Simulation summary

[HISS] LiTiAlGa in Pmm2: unit cell volume = 119.4 Å³, number of formula units Z = 2, volume per atom = 14.92 Å³
[GFN1-xTB (tight binding)] Al₈PAs₅Sb₂ in R3m, no. 160: unit cell volume (hexagonal axes) = 1079 Å³, number of formula units Z = 3, volume per atom = 22.48 Å³